Calculated properties

optB86b-vdW gives cubic LaYRuCu (space group F-43m, No. 216) a N(E) within ~0.2 eV of E_F of 0.690 states/eV per atom and a Fermi-surface average of v_F of 4.510 10⁵ m/s.
OFR2 gives tetragonal Ca5Au4Cd (space group P4/mmm, No. 123) (remark: doubtful) a N(E) within ~0.2 eV of E_F of 0.667 states/eV per atom.
DFT-PBEsol predicts that L12 YPd3 has a N(E) within ~0.2 eV of E_F of 0.580 states/eV per atom, a Fermi-surface average of v_F of 4.077 10⁵ m/s, a directionally averaged bare plasma frequency of 4.678 eV and an orientationally averaged ρλ figure of merit of 13.51 10⁻¹⁶ Ω m².
optB88-vdW gives Zr3TiC2Sn2 (space group P3m1) a N(E) within ~0.2 eV of E_F of 0.451 states/eV per atom.